Simulation summary

Compound & Symmetry & Method & Remark & Result \\
\hline
tetragonal Ti$_{2}$Cu$_{3}$ & #139 & r2SCAN meta-GGA & the magnetic order is undecided & net magnetic moment 0.00 μB per formula unit \\
Zr5Nb3Cd2Al4 & Pmm2 & r2SCAN meta-GGA & - & magnetic moment 0.00 μB per formula unit \\
trigonal Ta$_{4}$InGaSnC$_{2}$ & #156 & r2SCAN meta-GGA & - & magnetic moment 0.00 μB per formula unit \\
orthorhombic Fe$_{3}$CoNi & #63 & DFT (PBEsol) & another spin order may be lower & net moment 9.70 μB per formula unit \\
rhombohedral MgSn$_{2}$F$_{6}$ & #146 & rev-vdW-DF2 & - & magnetic moment 0.00 μB per formula unit \\
tetragonal CuCdGeO$_{4}$ & #91 & HSE06 hybrid DFT & - & magnetic moment 0.00 μB per formula unit \\
orthorhombic BaCO$_{3}$ & #59 & r2SCAN meta-GGA & - & magnetic moment per formula unit 0.00 μB \\
hexagonal LuFe$_{6}$Ge$_{3}$Si$_{3}$ & #187 & DFT (PBEsol) & another spin order may be lower & net magnetic moment 6.61 μB/formula unit \\